## SnSi7C8 (R3m)
PET-OMat-S+D3(BJ) (machine-learned potential) results
unit cell volume (hexagonal axes): 524.3 Å³
number of formula units Z: 3

## NiRu2Al (F-43m)
PET-OMat-S (machine-learned potential) results
unit cell volume: 212.1 Å³
number of formula units Z: 4

## PbS (Pm-3m)
LDA results
unit cell volume (2 atoms): 44.33 Å³
volume per atom: 22.16 Å³

## GeMoCSn (P-4m2)
PBEsol results
unit cell volume (8 atoms): 149.4 Å³
volume per atom: 18.67 Å³

## Au2Zn (Cmc2_1)
r2SCAN results
unit cell volume: 202.2 Å³
number of atoms in the cell: 12

## SrCoO2 (Cmcm)
r²SCAN+U results
unit cell volume (Z = 4): 220.0 Å³

## BaY2CuO5 (Pnma)
BLYP results
unit cell volume (Z = 4): 525.2 Å³

## Hf3ZrTa2W2Si4 (Pm)
MACE-MPA-0 (machine-learned potential) results
unit cell volume: 204.8 Å³
number of formula units Z: 1

## Pt3TiTeSe7 (Cm)
r²SCAN+D3(BJ) results
unit cell volume: 542.1 Å³
number of atoms in the cell: 24
volume per atom: 22.59 Å³

## Sn4Si3C (P3m1)
HSE06 results
unit cell volume: 193.6 Å³
number of formula units Z: 1
volume per atom: 24.20 Å³

## Pb3SSe2 (P-3m1)
LDA results
unit cell volume: 144.0 Å³
number of formula units Z: 1

## Ta2N3 (P-3m1)
PBEsol results
unit cell volume (Z = 1): 51.16 Å³

## LaBiIn2O6 (P-6m2)
SevenNet-l3i5 (machine-learned potential) results
unit cell volume (Z = 2): 317.6 Å³
volume per atom: 15.88 Å³

## V3O6(AsO4) (P-4m2)
r²SCAN+U results
unit cell volume (Z = 1): 178.9 Å³

## cubic CdTe
Stillinger-Weber (force field) results
unit cell volume (Z = 4): 275.4 Å³

## alpha-WO3 (P4/nmm)
r²SCANh results
unit cell volume: 110.6 Å³
number of atoms in the cell: 8